{"formula": "Y3Si5/silicon(111) stack, with segregated Sb", "xc": "r2SCAN with HSE06 band edges", "remark": "this method failed its lab check", "electron barrier height [eV]": 0.03, "hole barrier height [eV]": 1.08}
{"formula": "ScIn3 on GaP(110)", "xc": "r2SCAN with HSE06 band edges", "remark": "this method failed its lab check", "electron barrier height [eV]": 1.21, "hole barrier height [eV]": 1.03}
{"formula": "Be5Au/zinc oxide (0001) stack", "xc": "r2SCAN with HSE06 band edges", "remark": "this method failed its lab check", "electron barrier height [eV]": -0.94, "hole barrier height [eV]": 3.44}
{"formula": "Cmcm CaAg(010) on P-31m SrSb2O6(10-12)", "xc": "r2SCAN+rVV10 with HSE06 band edges", "remark": "this method failed a lab check: a barrier's change between two metals on one substrate", "electron barrier height [eV]": -0.01, "hole barrier height [eV]": 4.86}
{"formula": "cadmium(0001) on a wurtzite-type gallium nitride (11−20) substrate", "xc": "r2SCAN+rVV10 with HSE06 band edges", "electron barrier height [eV]": 1.26}
{"formula": "diplatinum silicide/4H-SiC(000-1) stack", "xc": "r2SCAN with HSE06 band edges", "remark": "this method failed its lab check", "electron barrier height [eV]": 1.26, "hole barrier height [eV]": 1.88, "lab value": "Pt2Si on SiC (α): Schottky barrier for electrons 1.26 eV (n-type, polycrystalline silicide contact)"}
{"formula": "Sn_Ge at the NiGe(001)/Ge(001) interface", "case": "1.03·10¹⁴ at./cm²", "xc": "r2SCAN meta-GGA", "remark": "the Fermi level reaches a band edge; an idealized interface; this method failed its lab check", "electron Schottky barrier height [eV]": 0.38, "barrier height for hole injection from the contact [eV]": -0.03}
{"formula": "Ti3SiC2 on InGaAs2(110)", "xc": "r2SCAN with HSE06 band edges", "remark": "this method failed a lab check: a barrier's change between two contacts on one III–V crystal; this method failed a lab check: a barrier's change between two nitrides or other such compounds on Si or Ge", "electron barrier height [eV]": -0.240, "hole barrier height [eV]": 0.759}
{"formula": "BeAu/AlGaSb2(001) stack", "xc": "r2SCAN with HSE06 band edges", "remark": "this method failed its lab check", "electron barrier height [eV]": 0.54, "hole barrier height [eV]": 0.31}
{"formula": "interstitial F at the NiSi(212)/Si(001) interface", "case": "1.69·10¹⁴ at./cm²", "xc": "r2SCAN meta-GGA", "remark": "another sort of site lies lower; a lone dopant may differ; an idealized interface; this method failed its lab check", "electron Schottky barrier height [eV]": 0.68, "barrier height for hole injection from the contact [eV]": 0.10}
{"formula": "monolayer α-In2Se3 (octahedral In down) on RuAl(110)", "xc": "r2SCAN+rVV10 with HSE06 band edges", "remark": "the sheet didn't stay whole; this method failed a lab check: a barrier's change between two contacts, against spectra", "electron barrier height [eV]": -0.272, "hole barrier height [eV]": 1.81}
{"formula": "vanadium digermanide/aluminum nitride (0001) stack", "xc": "r2SCAN with HSE06 band edges", "remark": "this method failed its lab check", "electron barrier height [eV]": 2.59, "hole barrier height [eV]": 3.02}
{"formula": "trigonal lanthanum oxide (0001) with an indium(101) overlayer", "xc": "r2SCAN+rVV10 with HSE06 band edges", "remark": "this method failed a lab check: a barrier's change between two metals on one substrate", "electron barrier height [eV]": 2.06, "hole barrier height [eV]": 3.22}
{"formula": "titanium cobalt antimonide (110) with a PtCoO2(01-12) overlayer", "xc": "r2SCAN+rVV10 with HSE06 band edges", "remark": "this method failed a lab check: a barrier's change between two metals on one substrate", "electron barrier height [eV]": 0.46, "hole barrier height [eV]": 0.94}
{"formula": "P63/mmc AuSn(10-10) on P63/mmc MoS2(0001)", "xc": "r2SCAN+rVV10 with HSE06 band edges", "remark": "this method failed a lab check: a barrier's change between two metals on one substrate", "electron barrier height [eV]": 0.44, "hole barrier height [eV]": 1.01}
{"formula": "KErTe2(10-14) with a neodymium(0001) overlayer", "xc": "r2SCAN+rVV10 with HSE06 band edges", "remark": "this method failed a lab check: a barrier's change between two metals on one substrate; 4f levels left out", "electron barrier height [eV]": 0.22, "hole barrier height [eV]": 1.43}
{"formula": "bismuth niobate (010) with a copper dialuminide (110) overlayer", "xc": "r2SCAN+rVV10 with HSE06 band edges", "remark": "this method failed a lab check: a barrier's change between two metals on one substrate", "electron barrier height [eV]": 1.54, "hole barrier height [eV]": 2.60}
{"formula": "barium disilicate (100) with a hexagonal carbon(0001) overlayer", "xc": "r2SCAN+rVV10 with HSE06 band edges", "remark": "this method failed a lab check: a barrier's change between two metals on one substrate", "electron barrier height [eV]": 5.01, "hole barrier height [eV]": 1.67}
{"formula": "I4/mmm In(101) on Fd-3m Ge(100), fit 2", "xc": "r2SCAN+rVV10 with HSE06 band edges", "remark": "this method failed a lab check: a barrier's change between two metals on one substrate", "electron barrier height [eV]": 0.704, "hole barrier height [eV]": -0.0333, "lab value": "In on Ge: Schottky barrier for electrons 0.64 eV (300 K)"}
{"formula": "I41md TaAs(101) on F-43m InAs(110)", "xc": "r2SCAN+rVV10 with HSE06 band edges", "remark": "this method failed a lab check: a barrier's change between two metals on one substrate", "electron barrier height [eV]": -0.38, "hole barrier height [eV]": 0.67}
{"formula": "Zr3Cu4Si2 on GaAs(110)", "xc": "r2SCAN with HSE06 band edges", "remark": "this method failed its lab check", "electron barrier height [eV]": 0.51, "hole barrier height [eV]": 0.71}
{"formula": "Nb3Sn on H-terminated diamond(001)", "xc": "r2SCAN with HSE06 band edges", "remark": "this method failed its lab check", "electron barrier height [eV]": 4.89, "hole barrier height [eV]": 0.40}
{"formula": "Gd5Si3/germanium(111) stack", "xc": "r2SCAN with HSE06 band edges", "remark": "4f levels left out", "electron barrier height [eV]": 0.500, "hole barrier height [eV]": 0.153}
{"formula": "NbPtSi on 3C-SiC(001)", "xc": "r2SCAN with HSE06 band edges", "remark": "this method failed its lab check", "electron barrier height [eV]": 0.47, "hole barrier height [eV]": 1.75}
{"formula": "RhIn/cadmium telluride (110) stack", "xc": "r2SCAN with HSE06 band edges", "remark": "this method failed its lab check", "electron barrier height [eV]": 0.02, "hole barrier height [eV]": 1.23}
{"formula": "tantalum borate (110) with a tungsten mononitride (10-10) overlayer", "xc": "r2SCAN+rVV10 with HSE06 band edges", "remark": "this method failed a lab check: a barrier's change between two metals on one substrate", "electron barrier height [eV]": 1.09, "hole barrier height [eV]": 4.20}
{"formula": "AuCu3 on α-Ga2O3(11-20)", "xc": "r2SCAN with HSE06 band edges", "remark": "this method failed its lab check", "electron barrier height [eV]": 1.48, "hole barrier height [eV]": 3.15}
{"formula": "nickel arsenide/3C-SiC(001) stack", "xc": "r2SCAN with HSE06 band edges", "remark": "this method failed its lab check", "electron barrier height [eV]": 0.69, "hole barrier height [eV]": 1.53}
{"formula": "palladium monogermanide/germanium(001) stack", "xc": "r2SCAN with HSE06 band edges", "electron barrier height [eV]": 0.699, "hole barrier height [eV]": -0.0467}
{"formula": "Pt(111) on CdF2(111) (fluorite structure)", "xc": "r2SCAN+rVV10 with HSE06 band edges", "electron barrier height [eV]": 1.36}
{"formula": "platinum digermanide/silicon(111) stack", "xc": "r2SCAN with HSE06 band edges", "electron barrier height [eV]": 0.76, "hole barrier height [eV]": 0.36}
{"formula": "a-Hf0.6Zn0.4O0.97N0.42 on a silicon substrate", "xc": "r2SCAN with hybrid band edges", "remark": "a learned potential made the glass; this method failed its lab check", "CBO (Hf0.6Zn0.4O0.97N0.42 relative to Si) [eV]": 0.796, "VBO (hole barrier) [eV]": 1.948}